Calculated properties

Task: estimate the DFT-r2SCAN result for Rb2AgCuF6 (space group P4/mmm).
Answer: formation energy -2.2 eV per atom

Task: estimate the DFT-r2SCAN result for LiAc2OsO6 (space group P2_1/c).
Answer: formation energy -2.7 eV per atom

Task: estimate the DFT-r2SCAN result for TlAuHfSe3 (space group Cmcm).
Answer: formation energy -0.9 eV per atom

Q: What does DFT-r2SCAN give for KPt4P (space group P-1) (non-spin-polarized)?
A: The formation energy is -0.3 eV per atom.

Q: What does DFT-r2SCAN give for Nb4Rh3B3 (space group Pm-3m)?
A: The formation energy is -0.2 eV per atom.

Task: estimate the DFT-r2SCAN result for EuWB4 (space group Cmmm).
Answer: formation energy -0.4 eV per atom

Q: What does DFT-PBE give for CsTl4F5 (space group P4/n)?
A: The formation energy is -1.9 eV per atom.

Task: estimate the DFT-r2SCAN result for Fe8Ga3Al (space group Immm).
Answer: formation energy -0.1 eV per atom

Q: What does r2SCAN+rVV10 give for BaInBi (space group P-3m1)?
A: The formation energy is -0.8 eV per atom.

Q: What does DFT-PBE give for NiAgCu2 (space group I4/mmm) (remark: doubtful: it includes the strain energy of another functional's geometry)?
A: The formation energy is 0.1 eV per atom.

Task: estimate the DFT-r2SCAN result for Bi2ScAlO6 (space group R3).
Answer: formation energy -2.4 eV per atom

Task: estimate the DFT-r2SCAN result for LiGeBO4 (space group I-4).
Answer: formation energy -2.3 eV per atom